Simulation summary

Rh$_{2}$GaGe$_{2}$ (P$\bar{3}$m1) was studied in r2SCAN, where its volume of the unit cell equals 78.70 Å³ and its number of formula units Z equals 1.

Within SevenNet-0 (machine-learned potential), Ca$_{3}$In$_{2}$As$_{4}$ (Pnnm) is found to have a unit cell volume of 475.8 Å³, a number of formula units Z of 2 and a volume per atom of 26.43 Å³.

Within PET-OMAD-S (machine-learned potential), CaZnPtGe2 (I-4m2) is found to have a unit-cell volume (Z = 2) of 182.3 Å³.

Sr2BiTaO6 (I4/m) was studied in LDA, where its unit cell volume (20 atoms) equals 283.9 Å³.

Within PBEsol, In$_{2}$BiTe (R$\bar{3}$m) is found to have a conventional cell volume (hexagonal axes, Z = 3) of 353.6 Å³.

Within vdW-DF3-opt1, Ni$_{3}$CuAl$_{2}$ (P4/mmm) is found to have a cell volume of 68.52 Å³, a number of formula units Z of 1 and a volume per atom of 11.42 Å³.

Within r2SCAN+U+rVV10, Sn$_{2}$OF$_{2}$ (P2$_{1}$/c) is found to have a unit-cell volume of 344.6 Å³, a number of atoms in the cell of 20 and a volume per atom of 17.23 Å³.

La$_{2}$YBC$_{3}$ (P4/mmm) was studied in r2SCAN, where its unit cell volume (Z = 1) equals 121.9 Å³ and its volume per atom equals 17.41 Å³.

C$_{6}$H$_{14}$Cl$_{4}$CoN$_{2}$ (P2$_{1}$/c) was studied in r2SCAN+rVV10, where its unit-cell volume equals 1118 Å³ and its number of atoms in the cell equals 108.

Cs$_{4}$BeSb$_{2}$ (R$\bar{3}$m) was studied in r2SCAN+rVV10, where its cell volume (hexagonal axes, Z = 3) equals 1034 Å³ and its volume per atom equals 49.24 Å³.

Ba$_{3}$SbCl$_{3}$ (Pm$\bar{3}$m) was studied in r2SCAN+rVV10, where its volume of the unit cell equals 288.6 Å³, its number of atoms in the cell equals 7 and its volume per atom equals 41.23 Å³.

LiAl$_{5}$As$_{4}$TeSe (Pmc2$_{1}$) was studied in r2SCAN+rVV10, where its volume of the unit cell equals 572.2 Å³ and its number of formula units Z equals 2.